DFT results

Within r²SCAN+SOC, Zn₂SnO₄ (zinc orthostannate) (Cmmm, orthorhombic) (remark: The undoped crystal's own electrons and holes change the coefficient by 10 μV/K or more up to 10¹⁸ per cm³ at 900 K, and the second set's often at heavier doping and lower temperature too. Those values hang on the gap, and on giving electrons and holes the same relaxation time. r2SCAN usually makes a gap too narrow. HSE06 gives these bands a gap of 2.49 eV) is found to have a undoped Seebeck coefficient with scattering by density of states (900 K) of -676 μV/K.
Within r²SCAN+SOC, KHgSb (P6₃/mmc, hexagonal) (remark: The undoped crystal's own electrons and holes change the coefficient by 10 μV/K or more up to 10¹⁸ per cm³ at 300 K, up to 10²⁰ at 600 K and up to 10²⁰ at 900 K, and the second set's often at heavier doping and lower temperature too. Those values, of which some even have their sign reversed, hang on the gap, and on giving electrons and holes the same relaxation time. r2SCAN usually makes a gap too narrow. HSE06 gives these bands a gap of 0.29 eV) is found to have a undoped Seebeck coefficient with scattering by density of states (300 K) of -312 μV/K, a undoped Seebeck coefficient with scattering by density of states (600 K) of -193 μV/K and a undoped Seebeck coefficient with scattering by density of states (900 K) of -155 μV/K.
Within r²SCAN+SOC, Bi₃ScO₇ (C222₁, orthorhombic) (remark: The undoped crystal's own electrons and holes change the coefficient by 10 μV/K or more up to 10²⁰ per cm³ at 300 K, up to 10²¹ at 600 K and up to 10²¹ at 900 K, and the second set's often at heavier doping and lower temperature too. Those values, of which some even have their sign reversed, hang on the overlap, and on giving electrons and holes the same relaxation time. r2SCAN can close a real gap. HSE06 gives these bands a gap of 0.12 eV) is found to have a undoped Seebeck coefficient with scattering by density of states (300 K) of -30 μV/K, a undoped Seebeck coefficient with scattering by density of states (600 K) of -25 μV/K and a undoped Seebeck coefficient with scattering by density of states (900 K) of -17 μV/K.
ScSbTe₃ (Pnma, orthorhombic) was studied in r²SCAN+SOC (remark: The undoped crystal's own electrons and holes change the coefficient by 10 μV/K or more up to 10¹⁸ per cm³ at 600 K and up to 10¹⁹ at 900 K, and the second set's often at heavier doping and lower temperature too. Those values hang on the gap, and on giving electrons and holes the same relaxation time. r2SCAN usually makes a gap too narrow. HSE06 gives these bands a gap of 0.95 eV), where its undoped Seebeck coefficient with scattering by density of states (600 K) equals -101 μV/K and its undoped Seebeck coefficient with scattering by density of states (900 K) equals -54 μV/K.
Within r²SCAN+SOC, Be2SnSiP4 (I-4) is found to have a undoped Seebeck coefficient with scattering by density of states (600 K) of -442 μV/K and a undoped Seebeck coefficient with scattering by density of states (900 K) of -286 μV/K.
Within HSE06+SOC, Ag6CrSiO8 (I41/amd) is found to have a undoped Seebeck coefficient with scattering by density of states (600 K) of -532 μV/K and a undoped Seebeck coefficient with scattering by density of states (900 K) of -390 μV/K.
BaAg₂Se₂ (P3̄m1, trigonal) was studied in r²SCAN+SOC (remark: The undoped crystal's own electrons and holes change the coefficient by 10 μV/K or more up to 10¹⁸ per cm³ at 900 K, and the second set's often at heavier doping and lower temperature too. Those values hang on the gap, and on giving electrons and holes the same relaxation time. r2SCAN usually makes a gap too narrow. HSE06 gives these bands a gap of 1.50 eV), where its undoped Seebeck coefficient with scattering by density of states (600 K) equals -880 μV/K and its undoped Seebeck coefficient with scattering by density of states (900 K) equals -594 μV/K.
Within HSE06+SOC, Nb₅Ga₁₃ (Cmmm, orthorhombic) is found to have a undoped Seebeck coefficient with scattering by density of states (300 K) of -5 μV/K.
Within HSE06+SOC, GeNb₃S₆ (P6₃/mcm, hexagonal) is found to have a undoped Seebeck coefficient with scattering by density of states (300 K) of 0 μV/K, a undoped Seebeck coefficient with scattering by density of states (600 K) of -1 μV/K and a undoped Seebeck coefficient with scattering by density of states (900 K) of -4 μV/K.
Within r²SCAN+SOC, Hg₂GeSe₄ (I4̄, tetragonal) (remark: The undoped crystal's own electrons and holes change the coefficient by 10 μV/K or more up to 10¹⁹ per cm³ at 900 K, and the second set's often at heavier doping and lower temperature too. Those values hang on the gap, and on giving electrons and holes the same relaxation time. r2SCAN usually makes a gap too narrow. HSE06 gives these bands a gap of 1.14 eV) is found to have a undoped Seebeck coefficient with scattering by density of states (600 K) of -578 μV/K and a undoped Seebeck coefficient with scattering by density of states (900 K) of -371 μV/K.
Ta₄Ir₅Sb₅ (I4̄, tetragonal) was studied in HSE06+SOC, where its undoped Seebeck coefficient with scattering by density of states (900 K) equals -673 μV/K.
YSb₃S₆ (P2₁/m, monoclinic) was studied in r²SCAN+SOC (remark: The undoped crystal's own electrons and holes change the coefficient by 10 μV/K or more up to 10¹⁸ per cm³ at 900 K, and the second set's often at heavier doping and lower temperature too. Those values hang on the gap, and on giving electrons and holes the same relaxation time. r2SCAN usually makes a gap too narrow. HSE06 gives these bands a gap of 1.49 eV), where its undoped Seebeck coefficient with scattering by density of states (600 K) equals -546 μV/K and its undoped Seebeck coefficient with scattering by density of states (900 K) equals -365 μV/K.
Within HSE06+SOC, SrZnBi2 (I4/mmm) is found to have a undoped Seebeck coefficient with scattering by density of states (300 K) of 29 μV/K, a undoped Seebeck coefficient with scattering by density of states (600 K) of -13 μV/K and a undoped Seebeck coefficient with scattering by density of states (900 K) of -38 μV/K.
SrWON₂ (P1, triclinic) was studied in r²SCAN+SOC (remark: The undoped crystal's own electrons and holes change the coefficient by 10 μV/K or more up to 10¹⁹ per cm³ at 900 K, and the second set's often at heavier doping and lower temperature too. Those values hang on the gap, and on giving electrons and holes the same relaxation time. r2SCAN usually makes a gap too narrow. HSE06 gives these bands a gap of 1.41 eV), where its undoped Seebeck coefficient with scattering by density of states (600 K) equals -426 μV/K and its undoped Seebeck coefficient with scattering by density of states (900 K) equals -300 μV/K.
Within HSE06+SOC, TlSe-type InGaSe₂ is found to have a undoped Seebeck coefficient with scattering by density of states (300 K) of -154 μV/K, a undoped Seebeck coefficient with scattering by density of states (600 K) of -106 μV/K and a undoped Seebeck coefficient with scattering by density of states (900 K) of -91 μV/K.
CuRhO₂ (P6₃/mmc, hexagonal) was studied in r²SCAN+SOC (remark: The undoped crystal's own electrons and holes change the coefficient by 10 μV/K or more up to 10¹⁹ per cm³ at 900 K, and the second set's often at heavier doping and lower temperature too. Those values, of which some even have their sign reversed, hang on the gap, and on giving electrons and holes the same relaxation time. r2SCAN usually makes a gap too narrow. HSE06 gives these bands a gap of 2.25 eV), where its undoped Seebeck coefficient with scattering by density of states (600 K) equals -783 μV/K and its undoped Seebeck coefficient with scattering by density of states (900 K) equals -550 μV/K.
MgHgTe2 (P-4m2) was studied in r²SCAN+SOC (remark: The undoped crystal's own electrons and holes change the coefficient by 10 μV/K or more up to 10¹⁸ per cm³ at 900 K, and the second set's often at heavier doping and lower temperature too. Those values hang on the gap, and on giving electrons and holes the same relaxation time. r2SCAN usually makes a gap too narrow. HSE06 gives these bands a gap of 1.13 eV), where its undoped Seebeck coefficient with scattering by density of states (600 K) equals -682 μV/K and its undoped Seebeck coefficient with scattering by density of states (900 K) equals -450 μV/K.
Within r²SCAN+SOC, TmNiSb (F4̄3m, cubic) (remark: The undoped crystal's own electrons and holes change the coefficient by 10 μV/K or more up to 10¹⁹ per cm³ at 600 K and up to 10²⁰ at 900 K, and the second set's often at heavier doping and lower temperature too. Those values hang on the gap, and on giving electrons and holes the same relaxation time. In the DFT code and without spin-orbit coupling, HSE06 gives these bands a gap of 0.41 eV) is found to have a undoped Seebeck coefficient with scattering by density of states (300 K) of 517 μV/K, a undoped Seebeck coefficient with scattering by density of states (600 K) of 261 μV/K and a undoped Seebeck coefficient with scattering by density of states (900 K) of 170 μV/K.
Within r²SCAN+SOC, BaS₃ (barium trisulfide) (P2₁2₁2, orthorhombic) (remark: The undoped crystal's own electrons and holes change the coefficient by 10 μV/K or more up to 10¹⁸ per cm³ at 900 K, and the second set's often at heavier doping and lower temperature too. Those values hang on the gap, and on giving electrons and holes the same relaxation time. r2SCAN usually makes a gap too narrow. HSE06 gives these bands a gap of 1.98 eV) is found to have a undoped Seebeck coefficient with scattering by density of states (900 K) of -712 μV/K.
RbCu₂TaTe₄ (Ama2, orthorhombic) was studied in r²SCAN+SOC (remark: The undoped crystal's own electrons and holes change the coefficient by 10 μV/K or more up to 10¹⁸ per cm³ at 900 K, and the second set's often at heavier doping and lower temperature too. Those values hang on the gap, and on giving electrons and holes the same relaxation time. r2SCAN usually makes a gap too narrow. HSE06 gives these bands a gap of 1.70 eV), where its undoped Seebeck coefficient with scattering by density of states (900 K) equals 613 μV/K.
Dy₂B₄C (Immm, orthorhombic) was studied in r²SCAN+SOC (remark: The undoped crystal's own electrons and holes change the coefficient by 10 μV/K or more up to 10²¹ per cm³ at 300 K, up to 10²¹ at 600 K and up to 10²¹ at 900 K, and the second set's often at heavier doping and lower temperature too. Those values, of which some even have their sign reversed, hang on the overlap, and on giving electrons and holes the same relaxation time. r2SCAN can close a real gap), where its undoped Seebeck coefficient with scattering by density of states (300 K) equals -18 μV/K, its undoped Seebeck coefficient with scattering by density of states (600 K) equals -27 μV/K and its undoped Seebeck coefficient with scattering by density of states (900 K) equals -32 μV/K.
La₄N₂S₃ (C2/m, monoclinic) was studied in r²SCAN+SOC, where its undoped Seebeck coefficient with scattering by density of states (900 K) equals -786 μV/K.
Within HSE06+SOC, CaY₂Te₄ (P2/m, monoclinic) is found to have a undoped Seebeck coefficient with scattering by density of states (600 K) of 77 μV/K and a undoped Seebeck coefficient with scattering by density of states (900 K) of 11 μV/K.
α-germanium monosulfide was studied in HSE06+SOC, where its undoped Seebeck coefficient with scattering by density of states (900 K) equals -310 μV/K.